Simulation summary

Li5Be12Al12 (I-43m), start: r²SCAN
functional: G0W0 from r2SCAN
hot-electron lifetime at 2 eV (G0W0): 15.5 fs
single-shot GW inelastic MFP of excited electrons at 2 eV: 7.1 nm
G0W0 quasiparticle lifetime of holes 2 eV below the Fermi level: 9.5 fs
inelastic scattering length of holes at 2 eV in the G0W0 approximation: 4.9 nm
single-shot GW inelastic MFP of excited electrons at 5 eV: 1.4 nm